| compound | symmetry | functional | net magnetization [μB/atom] |
|---|---|---|---|
| Fe5Ga3Ge2 | Cmcm | r2SCAN meta-GGA | 0.00 |
| Pt4MoV | #123 | r2SCAN meta-GGA | 0.00 |
| VScCoS4 | #5 | r2SCAN+rVV10 | 0.14 |
| SrMo3O14P2 | #11 | r2SCAN+U | 0.00 |
| Cr2O5 | #59 | r2SCAN+U | 0.00 |
| PuCl3 | #194 | DFT-LDA | 1.25 |
| Ag2Li4PoTe2 | #164 | r2SCAN+D4 | 0.00 |
| Zr6Ti2Re | R-3 | r2SCAN meta-GGA | 0.00 |